DFT results

- TlCdFe2Br8 [No. 1]: r2SCAN+U+rVV10 shifted to the HSE06 gap refractive index for 589 nm light polarised at an angle of 49° to the b-axis 2.11, refractive index for 589 nm light polarised at an angle of 53° to the b-axis 2.15, principal refractive index at 589 nm (axis inclined 42° to c) 2.20
- BaPtPuS3 [No. 63]: r2SCAN shifted to the HSE06 gap refractive index at 589 nm for light polarized along a 2.87, index of refraction along b at a wavelength of 589 nm 2.90, index of refraction along c at a wavelength of 589 nm 3.38
- K3TaPo3Se [R3m]: r2SCAN+rVV10 shifted to the HSE06 gap RI at 589 nm (polarization ⊥ c) 3.25, index of refraction along c at a wavelength of 589 nm 2.75
- CsHg2PuCl8 [No. 2]: r2SCAN+rVV10 shifted to the HSE06 gap refractive index n at 26° from [100] (λ = 589 nm) 1.75, refractive index for 589 nm light polarised at an angle of 35° to the b-axis 1.82, principal refractive index at 589 nm (axis inclined 17° to c) 1.91
- NdC6N9 [Cmcm]: r2SCAN shifted to the HSE06 gap refractive index at 589 nm for light polarized along a 2.22, index of refraction along b at a wavelength of 589 nm 1.59, index of refraction along c at a wavelength of 589 nm 1.63
- Na2CrSnBr6 [No. 1]: r2SCAN+U+rVV10 shifted to the HSE06 gap principal refractive index at 589 nm (axis inclined 57° to c) 2.06, refractive index n at 27° from [100] (λ = 589 nm) 2.08, principal refractive index at 589 nm (axis inclined 35° to c) 2.08
- K2LiCuH4 [No. 70]: r2SCAN shifted to the HSE06 gap refractive index at 589 nm for light polarized along a 1.96, index of refraction along b at a wavelength of 589 nm 1.84, index of refraction along c at a wavelength of 589 nm 1.82
- Bi4Ti3O12 [Pc]: r2SCAN shifted to the HSE06 gap refractive index at 589 nm nearly normal to the ab plane 2.43, refractive index n at 5° from [100] (λ = 589 nm) 2.45, index of refraction along b at a wavelength of 589 nm 2.50 [experiment: Bi4Ti3O12 (phase not stated): refractive index 2.59 (single crystal)]